Simulation summary

1. C15 CaPt₂ in Fd3̄m: DFT-r2SCAN Drude plasma energy ħΩ_p 4.85 eV, r.m.s. Fermi speed 4.95 ×10⁵ m/s, interconnect figure of merit ρλ 11.4 ×10⁻¹⁶ Ω m²
2. Ge1 In1 Sc1 in Cmcm: DFT-r2SCAN Drude plasma energy ħΩ_p 3.78 eV, r.m.s. Fermi speed 5.85 ×10⁵ m/s, interconnect figure of merit ρλ 21.8 ×10⁻¹⁶ Ω m², ħω_p,min 3.46 eV, maximum Drude plasma frequency 4.34 eV, ρλ along the most favorable axis 15.6 ×10⁻¹⁶ Ω m²
3. Au3 Bi1 Ca4 in I4/mmm: DFT-r2SCAN Drude plasma energy ħΩ_p 4.15 eV, r.m.s. Fermi speed 6.30 ×10⁵ m/s, interconnect figure of merit ρλ 19.4 ×10⁻¹⁶ Ω m², ħω_p,min 4.02 eV, maximum Drude plasma frequency 4.20 eV, ρλ along the most favorable axis 19.0 ×10⁻¹⁶ Ω m²
4. Ba2 C1 Ru2 Si2 in C2/m: DFT-r2SCAN Drude plasma energy ħΩ_p 3.15 eV, r.m.s. Fermi speed 5.12 ×10⁵ m/s, interconnect figure of merit ρλ 26.4 ×10⁻¹⁶ Ω m², ħω_p,min 2.06 eV, maximum Drude plasma frequency 4.12 eV, ρλ along the most favorable axis 16.5 ×10⁻¹⁶ Ω m²
5. Al6 Au2 Pt1 in Immm: DFT-r2SCAN Drude plasma energy ħΩ_p 7.50 eV, r.m.s. Fermi speed 10.9 ×10⁵ m/s, interconnect figure of merit ρλ 9.93 ×10⁻¹⁶ Ω m², ħω_p,min 7.21 eV, maximum Drude plasma frequency 7.71 eV, ρλ along the most favorable axis 9.33 ×10⁻¹⁶ Ω m²
6. WPd6Zn in P4/mmm: DFT-r2SCAN Drude plasma energy ħΩ_p 2.51 eV, r.m.s. Fermi speed 3.15 ×10⁵ m/s, interconnect figure of merit ρλ 28.6 ×10⁻¹⁶ Ω m², ħω_p,min 1.86 eV, maximum Drude plasma frequency 2.78 eV, ρλ along the most favorable axis 23.5 ×10⁻¹⁶ Ω m²
7. Ba1 Ga1 P1 Rh2 in I4mm: DFT-r2SCAN Drude plasma energy ħΩ_p 3.00 eV, r.m.s. Fermi speed 5.79 ×10⁵ m/s, interconnect figure of merit ρλ 32.6 ×10⁻¹⁶ Ω m², ħω_p,min 2.58 eV, maximum Drude plasma frequency 3.70 eV, ρλ along the most favorable axis 24.5 ×10⁻¹⁶ Ω m²
8. Fe1 Mn3 O14 Sr6 in Amm2: r2SCAN+U Drude plasma energy ħΩ_p 1.68 eV, r.m.s. Fermi speed 5.05 ×10⁵ m/s, interconnect figure of merit ρλ 91.0 ×10⁻¹⁶ Ω m², ħω_p,min 0.38 eV, maximum Drude plasma frequency 2.04 eV, ρλ along the most favorable axis 62.3 ×10⁻¹⁶ Ω m²
9. As3 La4 Se1 in Pmmm: r2SCAN+rVV10 Drude plasma energy ħΩ_p 3.28 eV, r.m.s. Fermi speed 6.73 ×10⁵ m/s, interconnect figure of merit ρλ 31.2 ×10⁻¹⁶ Ω m², ħω_p,min 3.21 eV, maximum Drude plasma frequency 3.38 eV, ρλ along the most favorable axis 29.8 ×10⁻¹⁶ Ω m²
10. Pd3 Zn1 in Pm3̄m: DFT-r2SCAN Drude plasma energy ħΩ_p 6.02 eV, r.m.s. Fermi speed 4.47 ×10⁵ m/s, interconnect figure of merit ρλ 7.35 ×10⁻¹⁶ Ω m²
11. ordered Ba₀.₅Sr₀.₅Sn₀.₅Ge₀.₅ in Amm2: DFT-r2SCAN Drude plasma energy ħΩ_p 2.27 eV, r.m.s. Fermi speed 4.95 ×10⁵ m/s, interconnect figure of merit ρλ 49.6 ×10⁻¹⁶ Ω m², ħω_p,min 1.45 eV, maximum Drude plasma frequency 2.87 eV, ρλ along the most favorable axis 35.6 ×10⁻¹⁶ Ω m²
12. Au1 Hf3 Mo2 in P4/mmm: DFT-r2SCAN Drude plasma energy ħΩ_p 4.67 eV, r.m.s. Fermi speed 4.31 ×10⁵ m/s, interconnect figure of merit ρλ 10.4 ×10⁻¹⁶ Ω m², ħω_p,min 3.37 eV, maximum Drude plasma frequency 5.20 eV, ρλ along the most favorable axis 8.43 ×10⁻¹⁶ Ω m²
13. ordered Y₂CTe₀.₅S₀.₅ in P6̄m2: DFT-r2SCAN Drude plasma energy ħΩ_p 1.57 eV, r.m.s. Fermi speed 3.89 ×10⁵ m/s, interconnect figure of merit ρλ 82.6 ×10⁻¹⁶ Ω m², ħω_p,min 0.54 eV, maximum Drude plasma frequency 1.88 eV, ρλ along the most favorable axis 58.4 ×10⁻¹⁶ Ω m²
14. Ga2 Mg1 Ru1 Sc4 in R3̄m: DFT-r2SCAN Drude plasma energy ħΩ_p 3.26 eV, r.m.s. Fermi speed 4.08 ×10⁵ m/s, interconnect figure of merit ρλ 20.0 ×10⁻¹⁶ Ω m², ħω_p,min 3.26 eV, maximum Drude plasma frequency 3.27 eV, ρλ along the most favorable axis 18.3 ×10⁻¹⁶ Ω m²
15. Nb9 O25 W1 in C2: r2SCAN+U Drude plasma energy ħΩ_p 0.56 eV, r.m.s. Fermi speed 1.04 ×10⁵ m/s, interconnect figure of merit ρλ 218 ×10⁻¹⁶ Ω m², ħω_p,min 0.39 eV, maximum Drude plasma frequency 0.80 eV, ρλ along the most favorable axis 125 ×10⁻¹⁶ Ω m²
16. Fe14IrGe in Cmmm: DFT-r2SCAN Drude plasma energy ħΩ_p 4.05 eV, r.m.s. Fermi speed 3.62 ×10⁵ m/s, interconnect figure of merit ρλ 14.0 ×10⁻¹⁶ Ω m², ħω_p,min 3.71 eV, maximum Drude plasma frequency 4.59 eV, ρλ along the most favorable axis 11.0 ×10⁻¹⁶ Ω m²